Simulation summary

* CaPt3Al2 (P6/mmm, #191): HSE cell volume 105.7 Å³, number of atoms in the cell 6